Computed values

Q: What does hybrid DFT (HSE06) give for monoclinic C₆H₁₆N₆O₆ (space group P2₁/c)?
A: The calculated E_g is 4.2 eV.

Task: estimate the r2SCAN+rVV10 result for KAgSeCl6 (space group P312).
Answer: ΔE_hull 66 meV per atom, E_coh 2.54 eV per atom and density 2.86 g/cm³

Q: What does DFT (r2SCAN) give for a randomly substituted solid solution of AlP₀.₂₄₆As₀.₇₅₄ (space group F4̄3m)?
A: The avg. NN spacing (Al–P) is 2.39 Å and the avg. NN spacing (Al–As) is 2.45 Å.

Q: What does DFT (PBEsol) give for tetragonal ScGeSb (space group P4/nmm) (remark: doubtful)?
A: The c-axis Drude plasma frequency is 3.399 eV.

Q: What does r2SCAN, against HSE06's band edges give for Sb on S's site in Mg3CdS4 (space group P-43m)?
A: The donor energy level below the bottom of the conduction band is 2.38 eV, the acceptor ionization energy is 2.24 eV, the trap depth of the deepest defect level, relative to the nearest band edge is 1.53 eV, the defect emission peak energy is 1.74 eV and the classical barrier for nonradiative carrier capture is 1.49 eV.

Q: What does r2SCAN+rVV10 give for monoclinic BaPaZnP₃ (space group P2₁/m)?
A: The hole effective mass at 5° from the normal to the ab plane is 3.1 mₑ, the m_h* (∥ b) is 3.7 mₑ and the hole effective mass at 5° from the a axis is 4.5 mₑ.

Task: estimate the DFT (r2SCAN) result for WNiB (space group Pnma).
Answer: elastic stiffness constant C44 209 GPa, elastic stiffness constant C55 184 GPa and elastic stiffness constant C66 223 GPa

Task: estimate the DFT (r2SCAN) result for BaSrNb2O6 (space group P4/mmm).
Answer: density of states at the Fermi level 0.25 per eV per atom

Task: estimate the r2SCAN+U result for hexagonal CuNiO₂ (space group P6₃/mmc).
Answer: ε_2^inter(3 eV) 0.84 and ε_2^inter(5 eV) 6.1

Task: estimate the DFT (r2SCAN) result for tetragonal Rh₅AgIn₄ (space group P4/mmm).
Answer: CIELAB lightness L* 77, a* value -1, b* 4 and CIELAB chroma C* 4

Task: estimate the r2SCANh result for triclinic YSc₁₇Ir₆O₃₆ (space group P1).
Answer: E_form -3.1 eV per atom

Task: estimate the DFT (r2SCAN) result for monoclinic LiTaO₂F₂ (space group P2₁/c).
Answer: Ta NQCC (absolute value) 1289 MHz and highest zero-field quadrupole resonance frequency of the Ta nuclei 275 MHz